First-principles data

| Compound | Symmetry | Method | Remark | Result |
|---|---|---|---|---|
| rhombohedral Re2Os5B4 | R3m | PBE | - | unit cell volume (hexagonal axes) 383.1 Å³; number of atoms in the cell 33 |
| Sc4SiGeO10 | I-4m2 | rigid-ion Morse (force field) | - | unit cell volume 408.6 Å³; number of formula units Z 2 |
| monoclinic Ti2SiO6 | C2 | PBE | - | unit cell volume 322.0 Å³; number of atoms in the cell 18 |
| pyrochlore TlTaO3 | - | HSE06 | - | unit cell volume (Z = 16) 1212 Å³ |
| monoclinic Ge3SSeTe | Cm | r²SCAN | doubtful: it relaxed to a cell whose proportions differ from the given one's by over 8% | unit cell volume 294.1 Å³; number of formula units Z 2 |
| cubic MnRhPtAl | F-43m | r2SCAN+rVV10 | - | unit cell volume 223.1 Å³; number of formula units Z 4 |
| AgAu2Al | P63/mmc | r2SCAN+SOC | - | unit cell volume (8 atoms) 142.0 Å³; volume per atom 17.76 Å³ |
| trigonal Ga3BN3P | P3m1 | PET-OMat-S (machine-learned potential) | - | unit cell volume 95.22 Å³; number of formula units Z 1 |
| orthorhombic Ti2CuN | Cmcm | r²SCAN | - | unit cell volume 192.2 Å³; number of formula units Z 4 |
| cubic YScZnAg | F-43m | r²SCAN | - | unit cell volume (Z = 4) 341.3 Å³ |
| orthorhombic BaFe2Se3 | Pmc21 | r2SCAN+rVV10 | - | unit cell volume 593.8 Å³; number of atoms in the cell 24 |
| Zn16Ge15BiSb31Te | P1 | HSEsol | - | unit cell volume 1805 Å³; number of atoms in the cell 64 |
| cubic KTaO3 | Pm-3m | r²SCAN | - | unit cell volume (5 atoms) 63.55 Å³; volume per atom 12.71 Å³ |
| cubic CsPbCl3 | - | PBEsol | - | unit cell volume (5 atoms) 177.3 Å³ |
| CaPt2AlSn | P4/nmm | r²SCAN | - | unit cell volume 202.7 Å³; number of atoms in the cell 10 |
| cubic CsK2GaCl6 | Fm-3m | PBEsol | - | unit cell volume (40 atoms) 1322 Å³ |
| monoclinic Sn4SSe2Te | C2/m | PET-OMAD-S (machine-learned potential) | - | unit cell volume 427.5 Å³; number of formula units Z 2 |
| cubic Rb2TlGaF6 | F-43m | HSE06 | - | unit cell volume (40 atoms) 750.8 Å³ |
| NaGdRu3Si2As | P4/nmm | r²SCAN | - | unit cell volume (16 atoms) 281.9 Å³; volume per atom 17.62 Å³ |
| tetragonal CsMn6Ge2 | P4/mmm | r²SCAN | - | unit cell volume 199.9 Å³; number of formula units Z 1 |
| HfAlC2 | P4/mmm | r²SCAN | - | unit cell volume 45.65 Å³; number of atoms in the cell 4; volume per atom 11.41 Å³ |
| trigonal BaMoAsO6 | P312 | PBEsol+U | - | unit cell volume (Z = 1) 130.1 Å³ |
| trigonal AuCuSnBi | P3m1 | PBEsol | - | unit cell volume 87.12 Å³; number of atoms in the cell 4 |
| layered alpha-LiAlO2 | - | PBEsol+D3 | - | unit cell volume (hexagonal axes, Z = 3) 95.21 Å³; volume per atom 7.934 Å³ |